Simulation summary

* Rb₅PI₂ (P4/mmm, No. 123): PET-OMAD-S+D3(BJ) (machine-learned potential) unit-cell volume (Z = 1) 404.9 Å³
* magnesium zirconium trioxide (R3̄, No. 148): GGA-PBEsol cell volume V (hexagonal axes) 346.1 Å³, number of atoms in the cell 30
* KNaMg2Bi2 (P4mm): PET-OMat-S (machine-learned potential) unit cell volume 195.5 Å³, number of atoms in the cell 6
* NiZn₂Al (P4mm, No. 99): r²SCAN cell volume (Z = 4) 209.9 Å³, volume per atom 13.12 Å³
* Pt₃VO₄F₃ (R3, No. 146): PBE+U unit cell volume (hexagonal axes) 552.4 Å³, number of formula units Z 3
* Ba₃HfTi₂O₉ (P4/mmm, No. 123): PET-OMat-S (machine-learned potential) cell volume (15 atoms) 205.9 Å³
* GaAlN₂ (P4/mmm, No. 123): N12 unit cell volume (4 atoms) 34.60 Å³
* Gd3Mg3TlIn2 (P-62m): r²SCAN unit-cell volume (9 atoms) 233.4 Å³
* Sr₂TiSnO₆ (I4/m, No. 87): optB88-vdW unit cell volume (Z = 2) 259.8 Å³, volume per atom 12.99 Å³
* SrAg₇F₁₂ (Cm, No. 8): r²SCAN conventional cell volume (Z = 2) 602.8 Å³, volume per atom 15.07 Å³
* Au₈Al (C2/m, No. 12): TM cell volume V 303.1 Å³, number of atoms in the cell 18
* Th₃Rh₂CdPb₃ (P6₃mc, No. 186): r²SCAN unit cell volume 488.5 Å³, number of atoms in the cell 18
* sodium monosulfide (P6₃/mmc, No. 194): HSE06+D3 unit cell volume 130.1 Å³, number of formula units Z 2
* Ga₄PSb₃ (Amm2, No. 38): PET-OMat-S (machine-learned potential) unit cell volume 442.2 Å³, number of atoms in the cell 16, volume per atom 27.64 Å³
* Ta₆B₅S₆ (P31m, No. 157): r²SCAN unit-cell volume (17 atoms) 260.8 Å³, volume per atom 15.34 Å³
* Ru₆Ga₅P (Immm, No. 71): GGA-PBEsol volume of the unit cell (24 atoms) 315.3 Å³
* Ba2InAl3 (Cm): HSE unit cell volume 341.0 Å³, number of formula units Z 2
* Mg₂In (Pnma, No. 62): r²SCAN conventional cell volume (Z = 4) 269.9 Å³
* K3Nb(O2)4 (I-42m): HSE cell volume V 373.7 Å³, number of atoms in the cell 24
* HfZr₂CrN₄ (C2, No. 5): GGA-PBEsol unit-cell volume (Z = 4) 352.7 Å³, volume per atom 11.02 Å³
* Ta₉O₂₁(PO₄) (I4̄, No. 82): r²SCAN cell volume V (70 atoms) 933.8 Å³
* Ta₃V₂C₅ (Immm, No. 71): PET-MAD-S 1.6 (machine-learned potential) cell volume 206.4 Å³, number of formula units Z 2
* Nb₃MoAl₄ (I4mm, No. 107): SevenNet-l3i5 (machine-learned potential) unit cell volume (16 atoms) 265.6 Å³
* aluminium thiophosphate (P4̄2c, No. 112): rev-vdW-DF2 conventional cell volume (Z = 2) 287.6 Å³, volume per atom 23.97 Å³